First-principles data

r2SCAN predicts that BaPd2P2 in I4/mmm has a net moment m per formula unit of 0.00 μ_B. revTPSS gives Ti3VO8 in Immm, orthorhombic (remark: another spin order may be lower) a net moment m per formula unit of 1.00 μ_B. r2SCAN gives HfH in R-3m, rhombohedral a net moment m per formula unit of 0.00 μ_B. r2SCAN predicts that NiPt14Sb in Cmmm, orthorhombic has a net moment m per formula unit of 0.00 μ_B. PBE+U predicts that CsCuCoF5 in C2/c has a net moment m per formula unit of 0.00 μ_B. LDA predicts that CoNiAl2 in P4/mmm, tetragonal has a net moment m per formula unit of 0.11 μ_B. r2SCAN predicts that Ca2MnGaO5 in Ima2 (remark: the magnetic order is undecided) has a net moment m per formula unit of 4.00 μ_B. r2SCAN gives BaB6 in Pm-3m a net moment m per formula unit of 0.00 μ_B. r2SCAN+U+rVV10 predicts that Cu2CoSbO5 in C2/m, monoclinic has a net moment m per formula unit of 0.00 μ_B.